Computed values

We ran r2SCAN on Ti2CO [R-3m] and found that its ⟨ρλ⟩ (orientational average) is 8.867 10⁻¹⁶ Ω m², its product of resistivity and electron mean free path in the ab plane is 6.816 10⁻¹⁶ Ω m², its c-axis resistivity–mean free path product is 22.28 10⁻¹⁶ Ω m², its isotropic Poisson ratio (VRH) is 0.246, its polycrystalline longitudinal elastic wave velocity v_l is 9.174 km s⁻¹ and its S-wave velocity of the polycrystalline material is 5.324 km s⁻¹.

When TaVN [P3m1] is calculated with r2SCAN, the ⟨ρλ⟩ (orientational average) is 9.682 10⁻¹⁶ Ω m², the product of resistivity and electron mean free path in the ab plane is 10.08 10⁻¹⁶ Ω m², the c-axis resistivity–mean free path product is 8.969 10⁻¹⁶ Ω m², the isotropic Poisson ratio (VRH) is 0.288, the polycrystalline longitudinal elastic wave velocity v_l is 6.248 km s⁻¹ and the S-wave velocity of the polycrystalline material is 3.412 km s⁻¹.